formula  symmetry  functional  elastic compliance sum S11 + S12 at 0 K [1/TPa]  elastic compliance constant s13 at T = 0 K [1/TPa]  elastic compliance constant s33 at T = 0 K [1/TPa]
Ba3W2O9  R-3c, #167  r2SCAN meta-GGA  5.00  -1.30  8.92